DFT results

formula & symmetry & system & theory & remark & result & observed \\
\hline
orthorhombic lithium gallium disulfide (LiGaS₂) & Amm2 & - & HSE06 & doubtful: it includes the strain energy of another functional's geometry & configurational energy (I4̄2d ordering taken as zero) 141.6 meV per atom & - \\
orthorhombic UTcC₂ & Pnma & - & r2SCAN, at 300 K with vibrations & - & mean atomic volume at T = 300 K (r²SCAN, lattice vibrations included) 12.42 Å³ per atom & - \\
Al2SiS & I-42d & - & HSE06 + SOC & - & S_a (undoped, 900 K) -544 μV/K; S_c (undoped, 900 K) -441 μV/K & - \\
tetragonal Pb₂TiHfO₆ & P4mm & - & MACE-MPA-0 (machine-learned potential) & - & lowest optical phonon frequency at Γ (imaginary shown as negative) -92.69 cm^-1 & - \\
Rh2MnIn & P4/mmm & spins parallel & PBEsol & - & lattice parameter a 3.091 Å; cell length c 6.198 Å; mass density 10.53 g/cm3; avg. NN distance r_NN 2.649 Å & - \\
trigonal Rb₃Ag₂PbCl₉ & P3̄m1 & - & r2SCAN+rVV10 & - & reflectance at 450 nm 4 %; reflectance at 550 nm 3 %; reflectance at 633 nm 20 %; reflectance at 650 nm 23 % & - \\
monoclinic RbBaFe₂Cl₈ & C2/m & - & HSE06 & - & largest sphere-integrated Fe moment magnitude 3.75 μ_B; largest sphere-integrated Cl moment magnitude 0.11 μ_B & - \\
V2P3O10 & P21/m & - & r2SCAN+U & - & mass density 3.37 g/cm3; energy above the convex hull of competing phases 17 meV per atom & - \\
tetragonal Ag₂Au₃ & P4/m & - & r2SCAN & - & real relative permittivity (n² − k²) at 633 nm -15; imaginary part of the dielectric function at 633 nm 2.2 & - \\
Ce2RhSi3 & P6/mmm & - & r2SCAN & - & energy above the convex hull 0.0 meV per atom; cohesive energy (E_coh) 5.52 eV/atom; mass density 6.31 g/cm3 & - \\
RbSmP4O12 & C2/c & - & r2SCAN shifted to the HSE06 gap & 4f levels left out & lowest photon energy with direct absorption coefficient α_dir ≥ 1 μm⁻¹ 8.06 eV; theoretical excess of the optical onset over the energy gap 0.63 eV; lowest photon energy with direct absorption coefficient α_dir ≥ 10 μm⁻¹ 8.78 eV; absorption coefficient at 589 nm from direct transitions 0.00 per μm; ideal solar cell efficiency η (thickness L = 0.5 μm, direct absorption) 0.0 % & - \\
TiGa7 & Fm-3m & - & r2SCAN+D3(BJ)-ATM & - & V/N 16 Å³ per atom & - \\
hexagonal Ti₄CuAlN₂ & P6̄m2 & - & r2SCAN & - & worst-axis resistivity scaling figure of merit ρ_0 × λ 24.0 ×10⁻¹⁶ Ω m² & - \\
K3La2ThS6 & C2/m & - & r2SCAN+rVV10 & - & theoretical band gap with SOC 0.00 eV & - \\
orthorhombic MgSi₂B₁₂ & Pnma & silicon vacancy defect, 4c site (0.08, 0.25, 0.87) & r2SCAN with HSE06 band edges & - & PL FWHM (300 K, electron capture, initial charge 0) 0.30 eV & - \\
ScAlN2 & P3m1 & +1% biaxial strain in the (11-20) plane & OFR2 & - & V/N 12 Å³ per atom & - \\
orthorhombic Eu₂OI₂ & Ibam & - & PBEsol & - & maximum spin magnetic moment on a single atom 6.674 μ_B & - \\
cotunnite-type plumbous bromide & - & - & r2SCAN0 & - & formation energy per atom -1.1 eV/atom & formation enthalpy -66.2 kcal/mol (PbCl2 type, 298 K) \\
CaGe4O9 & C2 & N on O's site, site 2a at 0 0.23 0 & r2SCAN with HSE06 band edges & - & zero-phonon energy for electron capture at a centre of charge 0 2.66 eV; reorganisation energy λ for electron capture by a centre of charge 0 1.36 eV; mean phonon energy ħω for electron capture at q = 0 61 meV; lower limit of the Huang-Rhys parameter for electron capture at q = 0 22.5; classical barrier for nonradiative electron capture in the 0 charge state 0.31 eV; emission peak energy for radiative electron capture in charge state 0 1.30 eV & - \\
hexagonal NbCo(101̄0) surface & P6₃/mmc & 8.6 Å thin film & HSE06 & - & E_vac − E_F 4.4 eV & - \\
Ge/Hg₀.₀₆₂₅Zn₀.₅Cd₀.₄₃₇₅S heterojunction, coherently strained to (110)-oriented Ge & - & - & HSE06 + SOC & - & valence band step from Hg₀.₀₆₂₅Zn₀.₅Cd₀.₄₃₇₅S to Ge 1.923 eV; theoretical energy gap of Ge 0.716 eV; theoretical energy gap of Hg₀.₀₆₂₅Zn₀.₅Cd₀.₄₃₇₅S 2.388 eV & - \\
tetragonal Cs₃Ca₂I₇ & I4/mmm & - & r2SCAN & - & r2SCAN band gap without spin-orbit coupling 4.11 eV & - \\
orthorhombic Fr₄AuCl₃ & Cmmm & - & r2SCAN+rVV10 shifted to the HSE06 gap & - & lowest photon energy with direct absorption coefficient α_dir ≥ 1 μm⁻¹ 3.91 eV; theoretical excess of the optical onset over the energy gap 0.28 eV; lowest photon energy with direct absorption coefficient α_dir ≥ 10 μm⁻¹ 4.01 eV; absorption coefficient at 589 nm from direct transitions 0.00 per μm; ideal solar cell efficiency η (thickness L = 0.5 μm, direct absorption) 0.1 % & - \\
alpha-trisilicon tetranitride & P31c & hydrogen interstitial & r2SCAN with HSE06 band edges & - & lattice relaxation energy for hole capture by the -1 charge state 1.96 eV; PL peak position for radiative hole capture by the -1 charge state 1.16 eV; free-to-bound emission linewidth at 300 K (hole capture in charge state -1) 0.84 eV & - \\